Simulation summary

compound & symmetry & system & functional & remark & result \\
\hline
zinc-blende SiC & - & Mg at the Si position, in the growth environment that most promotes this defect & r2SCAN with HSE06 band edges & further charges may be stable & formation energy E_f of the defect with charge -1 for a Fermi level at the top of the valence band 5.12 eV; formation energy E_f of the defect with charge -2 for a Fermi level at the top of the valence band 6.51 eV \\
orthorhombic Sr2BN2F & Pnma & Li at the Sr position, 4c site (0.18, 0.25, 0.52), most favorable growth conditions for this defect & r2SCAN with HSE06 band edges & further charges may be stable & formation energy E_f of the defect with charge 0 for a Fermi level at the top of the valence band 2.81 eV; formation energy E_f of the defect with charge -1 for a Fermi level at the top of the valence band 3.74 eV \\
GaAlTe3 & Cc & Fe on Ga's site, in the growth that favours it most & r2SCAN+rVV10 with HSE06 band edges & - & formation energy E_f of the defect with charge 0 for a Fermi level at the top of the valence band 0.52 eV; formation energy E_f of the defect with charge -1 for a Fermi level at the top of the valence band 1.09 eV; formation energy E_f of the defect with charge -2 for a Fermi level at the top of the valence band 2.80 eV \\
tetragonal Sr3BN3 & P4/mmm & N-on-B antisite defect, in the growth environment that most promotes this defect & r2SCAN with HSE06 band edges & - & formation energy E_f of the defect with charge 0 for a Fermi level at the top of the valence band 1.73 eV; formation energy E_f of the defect with charge -1 for a Fermi level at the top of the valence band 3.02 eV; formation energy E_f of the defect with charge -2 for a Fermi level at the top of the valence band 4.89 eV \\